Simulation summary

crystal  symmetry  method  result
ordered Sn<sub>0.875</sub>Ge<sub>0.125</sub>  No. 121  AM05  unit cell volume (16 atoms) 413.2 Å³; volume per atom 25.83 Å³
Mo<sub>2</sub>RhCo  No. 123  DFT (PBEsol)  unit cell volume 53.68 Å³; number of atoms in the cell 4; volume per atom 13.42 Å³
CaZnGa  P63/mmc  optB88-vdW  unit cell volume (Z = 2) 128.0 Å³
monoclinic MgZn2AsClI2  Pm, monoclinic  DFT (r2SCAN)  unit cell volume 211.1 Å³; number of formula units Z 1; volume per atom 30.16 Å³
AlFe2Si  Fm-3m  PET-OMat-S (machine-learned potential)  unit cell volume 176.0 Å³; number of formula units Z 4; volume per atom 11.00 Å³
Ca5Pt  C2/m  DFT (r2SCAN)  unit cell volume (12 atoms) 418.9 Å³
ZrMnGe<sub>2</sub>  No. 129  DFT (PBEsol)  unit cell volume 128.9 Å³; number of atoms in the cell 8
La<sub>7</sub>Pt<sub>4</sub>As<sub>6</sub>  No. 166  DFT (r2SCAN)  unit cell volume (hexagonal axes, 51 atoms) 1328 Å³; volume per atom 26.04 Å³